First-principles data

* B1 sodium chloride: revPBE+D3(BJ) conventional cell volume (Z = 4) 173.8 Å³, volume per atom 21.72 Å³
* LiMgIrAl in R-3m: r²SCAN conventional cell volume (hexagonal axes, 24 atoms) 349.0 Å³, volume per atom 14.54 Å³
* monoclinic MoW$_{2}$Ta in C2/m: r²SCAN+rVV10+SOC conventional cell volume 129.1 Å³, number of formula units Z 2
* orthorhombic TaHfGeO$_{6}$ in Imm2: GGA-PBEsol conventional cell volume (Z = 2) 183.0 Å³
* tetragonal CoCaF$_{4}$ in I4$_{1}$/a: CHGNet 0.3.0 (machine-learned potential) conventional cell volume (24 atoms) 319.6 Å³
* rhombohedral Sn$_{3}$C$_{3}$Pb$_{2}$ in R3m: rev-vdW-DF2 conventional cell volume (hexagonal axes, 24 atoms) 536.2 Å³, volume per atom 22.34 Å³
* Y2SH4 in R-3m: GGA-PBEsol conventional cell volume (hexagonal axes, Z = 3) 240.6 Å³
* Mg3Hf2ZrPd6 in Immm: r²SCAN conventional cell volume (Z = 2) 410.0 Å³, volume per atom 17.08 Å³
* rhombohedral H$_{6}$SeSBr$_{2}$ in R3m: HSE06+D3 conventional cell volume (hexagonal axes, 30 atoms) 494.6 Å³, volume per atom 16.49 Å³
* monoclinic La$_{2}$CaF$_{8}$ in C2/m: r²SCAN conventional cell volume 295.5 Å³, number of formula units Z 2
* Be2Br3I in Cm: MACE-MPA-0+D3(BJ) (machine-learned potential) conventional cell volume 346.4 Å³, number of atoms in the cell 12
* orthorhombic HgAg$_{2}$GeS$_{2}$Se$_{2}$ in Fmm2: AM05 conventional cell volume 781.7 Å³, number of formula units Z 4